Calculated properties

Cs$_5$F$_4$Cl (#12)
functional: DFT (r2SCAN)
lowest zone-center optical phonon frequency (negative if imaginary): 34.17 1/cm

MnRh$_2$In (#123), +2% equibiaxial strain in (001), other strain components zero
functional: SevenNet-0 (machine-learned potential)
lowest zone-center optical phonon frequency (negative if imaginary): 106.8 1/cm